First-principles data

- ZnCd$_5$S$_4$Te$_2$ (No. 156): LDA volume of the unit cell 306.9 Å³, number of atoms in the cell 12
- InScLa$_2$N (No. 123): PBEsol volume of the unit cell 116.5 Å³, number of atoms in the cell 5
- Nb$_2$CN (No. 59): PET-OMAD-S (machine-learned potential) volume of the unit cell 86.64 Å³, number of atoms in the cell 8
- NaI2 (C2/m): LDA volume of the unit cell 426.4 Å³, number of atoms in the cell 12, volume per atom 35.53 Å³
- Sc$_3$O (No. 166): r2SCAN volume of the unit cell (hexagonal axes) 915.8 Å³, number of atoms in the cell 48
- La2CuSbS5 (Ima2): PET-OMat-S (machine-learned potential) volume of the unit cell (36 atoms) 780.0 Å³, volume per atom 21.67 Å³
- Ni$_{10}$As$_2$TeSe$_3$ (No. 38): r2SCAN+D3(BJ) volume of the unit cell 469.7 Å³, number of formula units Z 2
- CoTa (No. 51): r2SCAN+rVV10 volume of the unit cell (Z = 2) 55.04 Å³